Calculated properties

- MnRh2Sb (I4/mmm): optB88-vdW magnetic moment 4.26 μB per formula unit
- ThCuBi (P6_3/mmc): r2SCAN+rVV10 magnetic moment 0.00 μB per formula unit
- Rb4LiGaO4 (I222): r²SCAN magnetic moment 0.00 μB per formula unit
- CaHg2F6 (I4/mmm): r2SCAN+rVV10 magnetic moment 0.00 μB per formula unit
- Sc4SbTe3 (P6_3/mmc): vdW-DF3-opt2 magnetic moment 0.00 μB per formula unit
- CoAg2Cu2 (R3m): GGA-PBE (remark: another spin order may be lower) magnetic moment 1.65 μB per formula unit
- CaPtAlSi2 (I4mm): r²SCAN magnetic moment 0.00 μB per formula unit
- ZnBe3Te4 (P-43m): r²SCAN magnetic moment 0.00 μB per formula unit
- Eu3In2P4 (Pnnm): revPBE+D3 magnetic moment 20.93 μB per formula unit
- MnZrF6 (R-3): BLYP (remark: other calculations of this phase find no net moment) magnetic moment 5.00 μB per formula unit
- Co2Al3 (R-3m): r²SCAN (remark: another spin order may be lower) magnetic moment 1.90 μB per formula unit
- FeBi2Se4 (R-3m): rev-vdW-DF2 (remark: another spin order may be lower) magnetic moment 4.00 μB per formula unit
- Fe6GaGe (P4/mmm): GGA-PBEsol magnetic moment 13.32 μB per formula unit
- G-La2Si2O7 (P2_1/c): r²SCAN magnetic moment 0.00 μB per formula unit
- TiMo3CN3 (P3m1): AM05 magnetic moment 0.38 μB per formula unit
- Er6Ga2Al (Pnma): r2SCAN+rVV10 (remark: 4f moments left out) magnetic moment 0.00 μB per formula unit
- cubic Cs2NaFeCl6: HSE (remark: in its own antiferromagnetic order) magnetic moment 0.00 μB per formula unit
- Ta4Nb5 (I4/mmm): r²SCAN magnetic moment 0.00 μB per formula unit
- Al2O3(CO2) (P6_3/mmc): r2SCAN+rVV10 magnetic moment 0.00 μB per formula unit
- NbW3 (R-3m): r²SCAN magnetic moment 0.00 μB per formula unit
- Hg2(OH)F3·H2O (Pm): r2SCAN+D4 magnetic moment 0.00 μB per formula unit
- LaMnPb2 (I4/mmm): GGA-PBEsol (remark: not the ground state) magnetic moment 3.91 μB per formula unit
- C10H6Br2CuI4N2 (P-1): TASK magnetic moment 0.98 μB per formula unit
- K2Y2Zr3Pt4Sn3Te4 (I-4m2): r2SCAN+rVV10 magnetic moment 0.00 μB per formula unit
- AgLu2CuSe4 (P3m1): HSE magnetic moment 0.00 μB per formula unit
- WVS2Se2 (P-6m2): r2SCAN+rVV10 magnetic moment 0.99 μB per formula unit
- NiBi2Se (R-3m): GGA-PBEsol magnetic moment 0.00 μB per formula unit
- KFe4N4 (Cmmm): r²SCAN magnetic moment 0.00 μB per formula unit
- AgNbMoO6 (Ima2): r²SCAN magnetic moment 0.00 μB per formula unit
- ScHfCoRu (F-43m): r²SCAN magnetic moment 0.00 μB per formula unit
- MgPdO2(OH)2 (Pm): HSE06+D3 magnetic moment 0.00 μB per formula unit
- YThTeBr5 (Pm): rev-vdW-DF2 magnetic moment 0.00 μB per formula unit